First-principles data

Compound; Space group; Method; Volume of the unit cell [Å³]; Number of atoms in the cell; Volume per atom [Å³]
beta-FeB; Pnma; DFT-PBEsol; 62.48; 8; 7.810